Simulation summary

Within r²SCAN, BeGeS2Cl2 (space group I-42d) (temperature: 300) is found to have a lattice thermal conductivity along the most conductive direction at 300 K (BTE, r2SCAN) of 1.29 W/(m K), a directionally averaged lattice thermal conductivity κl at 300 K for a monoisotopic composition (Peierls–Boltzmann equation, r2SCAN) of 1.16 W/(m K), a four-phonon scattering fraction for heat-carrying modes at 300 K from the Boltzmann transport equation with r2SCAN of 11.0 %, a phonon mean-free-path at a normalised accumulated thermal conductivity of 0.5 at 300 K (Peierls–Boltzmann equation, r²SCAN) of 29.7 nm, a phononic thermal conductivity κph parallel to the crystallographic a axis at 300 K from the BTE at the r2SCAN level of 1.07 W/(m K) and a b-axis lattice thermal conductivity at 300 K from the Boltzmann transport equation with r2SCAN of 1.07 W/(m K). Rb2KZrOF5 (space group #107) was studied in r²SCAN, where its nearest-neighbour bond length d(Zr–O) equals 1.86 Å, its nearest-neighbour bond length d(Zr–F) equals 2.06 Å, its nearest-neighbour bond length d(K–F) equals 2.51 Å and its nearest-neighbour bond length d(Rb–F) equals 3.07 Å. Within PBEsol, LaScSb (space group #139) is found to have an average volume per atom of 28 Å^3/atom. Within r²SCAN, La2MgPdO6 (space group P21/c) is found to have a nearest-neighbour bond length d(Pd–O) of 2.00 Å, a nearest-neighbour bond length d(Mg–O) of 2.05 Å and a nearest-neighbour bond length d(La–O) of 2.41 Å.